Computed values

Sr2MgOsO6 in #225 / MACE-MPA-0 (machine-learned potential) / unit cell volume (Z = 4) 507.8 Å³
C18H12Cl4 in #2 / r²SCAN+rVV10 / cell volume (Z = 1) 393.0 Å³
KNbTeO6 in Pnma / r2SCAN meta-GGA / cell volume (Z = 4) 543.6 Å³
LaAl2Ga2 in #164 / SevenNet-l3i5 (machine-learned potential) / volume of the unit cell 116.0 Å³ / number of atoms in the cell 5 / volume per atom 23.21 Å³
PbSrZr2O6 in #38 / MACE-MPA-0 (machine-learned potential) / conventional cell volume 301.3 Å³ / number of atoms in the cell 20
LiAg2Zn in #225 / SevenNet-0 (machine-learned potential) / unit cell volume 255.8 Å³ / number of atoms in the cell 16 / volume per atom 15.99 Å³
MoCrB4 in #191 / SevenNet-l3i5 (machine-learned potential) / unit-cell volume (Z = 1) 49.26 Å³
Zr2TaRh9 in #164 / r²SCAN+SOC / unit cell volume (12 atoms) 178.9 Å³
La4FeSb2S10 in #57 / HSEsol / unit-cell volume (Z = 4) 1486 Å³
(C4H8O2)(Br2) in #12 / r²SCAN+D4 / volume of the unit cell 350.1 Å³ / number of formula units Z 2
BaB2ZrO6 in #148 / PET-MAD-S 1.6 (machine-learned potential) / volume of the unit cell (hexagonal axes, 30 atoms) 393.8 Å³
MnPb4 in #229 / HSE06 hybrid DFT / unit cell volume 304.8 Å³ / number of atoms in the cell 10
WSe3 in #221 / GFN1-xTB (tight binding) / unit cell volume 117.7 Å³ / number of formula units Z 1
Li7NbO6 in #146 / GGA-PBEsol / cell volume V (hexagonal axes, Z = 3) 384.4 Å³
rhombohedral Bi2Te3 / r²SCAN+D4 / unit cell volume (hexagonal axes, 15 atoms) 531.6 Å³
KPdAu3C6N6 in P312 / GGA-PBEsol / conventional cell volume 302.5 Å³ / number of formula units Z 1 / volume per atom 17.79 Å³